{"compound": "rhombohedral CuGeAsSe", "space_group": "R3m, no. 160", "method": "r2SCAN, harmonic, at constant volume", "harmonic heat capacity at 298 K by r2SCAN [J/(mol K)]": 94.0}
{"compound": "Ba3Mn7O10", "space_group": "Pmmm", "system": "element: O", "method": "harmonic phonons (r2SCAN+U, with PBEsol+U's Born charges)", "ratio of the lowest phonon gap's upper edge to its lower (1 if there is no gap) by r2SCAN+U": 1, "zero-point energy by r2SCAN+U [meV per atom]": 46.3, "vibrational entropy at 298 K by r2SCAN+U [J/(mol K)]": 516, "harmonic heat capacity at 298 K by r2SCAN+U [J/(mol K)]": 434, "mean frequency of O's phonons by r2SCAN+U [cm⁻¹]": 333, "mean force constant of O by r2SCAN+U [N/m]": 117}